compound  symmetry  method  cell volume V (Z = 1) [Å³]
trigonal Fe3BeSi2  P-3m1, no. 164  r2SCAN  58.56